Q: What does r2SCAN+rVV10 give for CuCa3 in Cmcm?
A: The avg. Bader vol. (Ca) is 22.3 Å^3 and the avg. Bader vol. (Cu) is 61.9 Å^3.

Task: estimate the DFT (r2SCAN) result for Nb2OsAl3 in P63/mmc.
Answer: E_f -0.51 eV per atom

Task: estimate the hybrid DFT (HSE06) result for CaLa2Te3 in Immm.
Answer: calculated band gap 0.00 eV

Task: estimate the DFT (r2SCAN) result for Cu3Pd5 in Cmmm.
Answer: ε_2^inter(0.5 eV) 54, ε_2^inter(0.75 eV) 38, ε_2^inter(1 eV) 33, ε_2^inter(1.25 eV) 28, ε_2^inter(1.5 eV) 24 and ε_2^inter(2 eV) 17

Task: estimate the DFT (r2SCAN) result for CuSr2O2F2 in I4/mmm (600 K).
Answer: intragranular κ_lat along the a axis (grain size 100 nm) 3.3 W/m-K, lattice contribution to the thermal conductivity along b within one grain of size 100 nm 3.3 W/m-K and lattice thermal conductivity along the c axis within a single 100 nm grain 1.9 W/m-K

Q: What does r2SCAN with HSE06 band edges give for C on O's site in K6Si2O7 in P21/c (site 2a at 0 0 0, in the growth that favours it most)?
A: The defect formation energy at the valence band maximum (q = 0) is 3.20 eV, the defect formation energy at the valence band maximum (q = -1) is 6.83 eV and the defect formation energy at the valence band maximum (q = -2) is 11.82 eV.

Q: What does r2SCAN+rVV10 give for MgBaSbH in P3m1?
A: The ratio of bulk modulus to shear modulus is 1.40, the longitudinal sound velocity v_L is 3.96 km s⁻¹, the transverse sound velocity is 2.40 km s⁻¹, the average elastic wave velocity v_m is 2.65 km s⁻¹, the Θ_D is 268 K and the amorphous limit of the lattice thermal conductivity is 0.56 W/m-K.

Task: estimate the DFT (r2SCAN) result for Mg4Pd3Ga in P4/mmm.
Answer: R at λ = 450 nm 62 %, R at λ = 550 nm 74 %, R at λ = 633 nm 74 % and R at λ = 650 nm 75 %

Task: estimate the DFT (r2SCAN) result for In3AgLa in C2/m.
Answer: hyperbolic spectral bandwidth Δ(ħω) 0.00 eV and average interband ε₂ between 800 and 2500 nm 50

Task: estimate the DFT (r2SCAN) result for a neutral N vacancy (Vac_N) in Re3VN2 in P-6m2.
Answer: ΔM_tot per vacancy 0.00 Bohr magnetons

Q: What does hybrid DFT (HSE06) give for CdSrBa2Te4 in P2/m?
A: The a-axis length is 8.260 Å, the lattice parameter b is 4.730 Å, the length of lattice vector c is 8.304 Å, the mass per unit volume is 5.373 g/cm3 and the average nearest-neighbour interatomic distance is 3.278 Å.

Task: estimate the r2SCAN+rVV10 result for the ZnS (110) (F-43m)/Y3TaO7 (100) (C2221) interface.
Answer: interfacial work of separation 0.844 J/m², minimum distance across the interface d_min 1.92 Å and interface dipole potential step ΔV 1.79 eV

Task: estimate the optB86b-vdW result for YAgZn in P-6m2.
Answer: average DOS within approximately ±0.4 eV of the Fermi level 0.748 states/eV per atom

Q: What does r2SCAN+rVV10 give for InCs3As2 in Ibam?
A: The effective mass of electrons is 0.22 m_e.

Task: estimate the r2SCAN with HSE06 band edges result for a Ti-on-Ca antisite defect (Ti_Ca) in Ti2CaO5 in Pbam (growth conditions most conducive to defect formation) (remark: further charges may be stable).
Answer: formation energy with the Fermi level at midgap -1.95 eV

Q: What does r2SCAN+rVV10 give for AlAg4Y3S8 in C2/m?
A: The atomic volume is 20.6 Å^3/atom.